DFT-r2SCAN predicts that Sc$_{6}$CAs$_{2}$ (10$\bar{2}$) (P2$_{1}$/c) has a work function of 3.32 eV.
DFT-r2SCAN predicts that AgPtRhO$_{4}$ (Imma) (at 600 K) has a median heat-carrier MFP of 5.5 nm, a thermal-conductivity-weighted median phonon group velocity of 2.1 km s⁻¹ and a κ-weighted median phonon relaxation time of 2.9 ps.
r²SCAN + spin-orbit coupling gives p-type conduction in Cu$_{2}$MgSe$_{2}$ (R$\bar{3}$m) (remark: The undoped crystal's own electrons and holes change the coefficient by 10 μV/K or more up to 10¹⁸ per cm³ at 600 K and up to 10¹⁹ at 900 K, and the second set's often at heavier doping and lower temperature too. Those values, of which some even have their sign reversed, hang on the gap, and on giving electrons and holes the same relaxation time. r2SCAN usually makes a gap too narrow. HSE06 gives these bands a gap of 1.27 eV) a thermopower at room temperature for a doping level of 1e+18 cm⁻³ of 556 μV K⁻¹, a thermopower at room temperature for a doping level of 1e+19 cm⁻³ of 370 μV K⁻¹, a thermopower at room temperature for a doping level of 1e+20 cm⁻³ of 228 μV K⁻¹ and a thermopower at room temperature for a doping level of 1e+21 cm⁻³ of 103 μV K⁻¹.
PBEsol+U predicts that CrTaNbO$_{6}$ (P4$_{2}$nm) has a stiffness coefficient c$_{11}$ of 297 GPa, a stiffness coefficient c$_{12}$ of 207 GPa, a stiffness coefficient c$_{13}$ of 171 GPa, a stiffness coefficient c$_{33}$ of 389 GPa, a stiffness coefficient c$_{44}$ of 106 GPa and a stiffness coefficient c$_{66}$ of 221 GPa.
DFT-r2SCAN predicts that V2Ga5 (P4/mbm) has a real relative permittivity (n² − k²) at 633 nm of 4.7 and an ε$_{2}$ at 633 nm of 29.
DFT-PBEsol predicts that Zr$_{4}$Cu (I4/mmm) has a lowest zone-center optical phonon frequency (negative if imaginary) of 81.92 cm^-1, a basal-plane resistivity due to electron-phonon scattering at room temperature of 41.81 μΩ-cm, a phonon contribution to the c-axis resistivity at room temperature of 71.22 μΩ-cm, an electron-phonon coupling constant λ of 0.495 and an electron mean free path at room temperature of 3.776 nm.
DFT-HSE06 predicts that PdNiF$_{6}$ (11$\bar{2}$0) (R$\bar{3}$) (7.4 Å film) has an average nearest-neighbor distance ⟨d$_{NN}$⟩ of 1.908 Å, a vertical distance between the film's topmost and bottommost nuclei of 7.413 Å and a min. internuclear distance of 1.852 Å.
r²SCAN + spin-orbit coupling gives Rb$_{2}$PdSe$_{2}$ (Immm) a r2SCAN-calculated gap including spin-orbit effects of 1.12 eV.
DFT-r2SCAN gives Zr3B4 (Immm) a ρ of 6.20 g/cm³, an E$_{coh}$ per atom of 6.85 eV atom⁻¹ and a N(E$_{F}$) of 0.41 per eV per atom.
r²SCAN+rVV10 predicts that Rb$_{2}$SnI$_{2}$Br$_{4}$ (I4/m) has a shortest Sn–Br bond length of 2.63 Å, a shortest Sn–I bond length of 2.85 Å and a shortest Rb–Br bond length of 3.60 Å.
r²SCAN+U+rVV10 gives C$_{14}$H$_{28}$CoN$_{2}$O$_{12}$ (P$\bar{1}$) a stiffness coefficient c$_{45}$ of 7.6 GPa, a stiffness coefficient c$_{46}$ of -6.1 GPa and a stiffness coefficient c$_{56}$ of -3.0 GPa.
DFT-r2SCAN gives recoil-free γ-ray resonance absorption by tin-119 in La$_{2}$ZnSnS$_{5}$ (Cmc2$_{1}$) an isomeric shift of Sn referred to CaSnO$_{3}$ or SnO$_{2}$ of 4.04 mm/s, an electric quadrupole splitting at the tin nucleus of 0.15 mm/s, a V$_{zz}$(Sn) of -1.84 ×10²¹ V/m² and an asymmetry parameter of the electric field gradient at Sn of 0.12.
DFT-r2SCAN predicts that CaB$_{3}$O$_{4}$(OH)$_{3}$·H$_{2}$O (P2$_{1}$) has an electron effective mass for density of states calculations of 0.57 mₑ, a conduction band effective density of states N$_{c}$ at room temperature of 1.1e+19 cm⁻³, an E$_{CB2}$ − E$_{CB1}$ of 0.95 eV, a hole eff. mass of 14 mₑ, a density-of-states mass m$_{d}$* for holes of 16 mₑ and a valence-band effective DOS at room temperature of 1.6e+21 cm⁻³.
DFT-r2SCAN predicts that HfMoAl (Cmcm) has a ρ of 9.51 g/cm³, an energy relative to competing phases of 7 meV/atom, an E$_{coh}$ per atom of 5.55 eV atom⁻¹ and a N(E$_{F}$) of 0.61 per eV per atom.
OFR2 gives RhAuCd$_{2}$In$_{2}$ (P4/mmm) (remark: doubtful: it includes the strain energy of another functional's geometry) a heat of formation of -0.20 eV atom⁻¹.
DFT (LDA) gives IrRh$_{2}$Ni$_{2}$Al$_{5}$ (11$\bar{2}$0) (R3m) (8.3 Å film) a work function of 4.96 eV.
DFT-HSE06 gives CrCo$_{3}$P$_{4}$ (Pm) a theoretical energy band gap of 0.00 eV.
r²SCAN with HSE06 band edges gives O vacancy in AgMoO2(PO4) (P21/c) (site 4e at 0.04 0.16 0.76) a ZPL (h⁺ capture at q = +1) of 1.78 eV, a relaxation energy E$_{rel}$ (hole capture, initial charge +1) of 0.87 eV, a mean energy of the phonons coupled to hole capture by a centre of charge +1 of 91 meV, a classical barrier for nonradiative hole capture in charge state +1 of 0.24 eV, an emission peak energy for radiative hole capture in charge state +1 of 0.91 eV and a full width at half maximum of the emission band at room temperature for hole capture at charge +1 of 0.68 eV.
r²SCANh+SOC predicts that ordered Mg$_{0.25}$Zn$_{0.75}$Se$_{0.5}$Te$_{0.5}$ (P3m1) (at 8 GPa) has a theoretical direct band gap of 1.832 eV.
DFT-r2SCAN predicts that the (11-20) surface of BaCoF6 (R-3m) (3.6 Å film) has a highest spin moment of any atom of 3.464 μ_B.
r²SCAN+rVV10 predicts that an electron trapped by its own lattice distortion in ScInSe$_{2}$ (R3m) (remark: no self-trapped carrier was found) has a polaron binding energy of 0.00 eV.
HISS predicts that Pd$_{3}$Pt$_{3}$Cu$_{4}$ (P2/m) (1 + 1 superlattice) has an atomic volume of 13.9 Å³ per atom.
DFT-r2SCAN gives Ti$_{4}$Sn$_{2}$CN (P$\bar{3}$m1) a 3d orbital population per Ti atom (occupied states) of 2.8, a centroid of the occupied Ti 3d PDOS (E$_{F}$ = 0) of -2.63 eV, a 5s orbital population per Sn atom (occupied states) of 1.4, a centroid of the occupied Sn 5s PDOS (E$_{F}$ = 0) of -7.91 eV, a 5p orbital population per Sn atom (occupied states) of 2.9 and a centroid of the occupied Sn 5p PDOS (E$_{F}$ = 0) of -3.69 eV.
DFT-r2SCAN predicts that the (111) surface of Ta2C (Pbcn) has a surface energy γ of 3.06 J/m^2.